First-principles data

We ran derived from HSE06, and from the study of doping limits (r²SCAN+rVV10, against HSE06's band edges) on Zn2InAl3Se8 (zinc indium aluminum selenide) in #81 and found that its Fermi energy range ΔEF between the two doping limits is 1.28 eV.